Calculated properties

We ran DFT-HSE06 on Hf2MnPt9 [P4/mmm, tetragonal] (no spin) (remark: doubtful: it includes the strain energy of another functional's geometry) and found that its energy difference ΔE with respect to the ferromagnetically initialised state is 4292 meV per Mn atom.